Computed values

Cs4Na2ScGaF12 (space group R-3m) was studied in DFT-r2SCAN, where its distance to the convex hull equals 0.0 meV atom⁻¹, its cohesion energy equals 4.45 eV atom⁻¹ and its crystallographic density D_x equals 4.37 g/cm^3.